Sc₂Si (Cmcm, no. 63) | r²SCAN | unit cell volume: 246.5 Å³ | number of formula units Z: 4
V₆RuPd (Pm-3, no. 200) | r²SCAN | unit cell volume: 107.9 Å³ | number of formula units Z: 1
Ba₄SeS₂Te (Pmmm, no. 47) | N12 | unit cell volume: 285.7 Å³ | number of formula units Z: 1 | volume per atom: 35.71 Å³
Ta₂V₃Si (P6₃/mmc, no. 194) | r²SCAN | unit cell volume: 174.7 Å³ | number of atoms in the cell: 12
BeZnSeTe (R3m) | LDA | unit cell volume (hexagonal axes, Z = 3): 256.9 Å³
SmMgIn (P-62m, no. 189) | r²SCAN | unit cell volume: 237.3 Å³ | number of formula units Z: 3 | volume per atom: 26.37 Å³
LiCaSb (F-43m, no. 216) | r²SCAN | unit cell volume: 296.9 Å³ | number of atoms in the cell: 12
InGaS₂Se (Cm, no. 8) | r2SCAN+D3(BJ) | unit cell volume (Z = 2): 245.4 Å³
Ba₂Sn₂S₃O₃ (Fmmm, no. 69) | AM05 | unit cell volume (40 atoms): 798.5 Å³
B3 MgO | GGA-PBE | unit cell volume: 98.24 Å³ | number of formula units Z: 4
Zn₂GaNO₂ (Cmc2₁, no. 36) | SevenNet-l3i5 (machine-learned potential) | unit cell volume: 294.0 Å³ | number of formula units Z: 4
Y2BiO3Br3 (C2/m) | r²SCAN | unit cell volume (Z = 4): 771.5 Å³
La₃Ta₃N₈ (Pc, no. 7) | r²SCAN | unit cell volume (28 atoms): 394.5 Å³
Hf₂Rh₃ (I4/mmm, no. 139) | PET-OMat-S (machine-learned potential) | unit cell volume: 168.7 Å³ | number of atoms in the cell: 10
Rb2SrCaAs2 (P-4m2) | BEEF-vdW | unit cell volume (6 atoms): 232.8 Å³ | volume per atom: 38.80 Å³
Li₂AlBS₄ (I-4, no. 82) | r²SCAN | unit cell volume: 277.9 Å³ | number of formula units Z: 2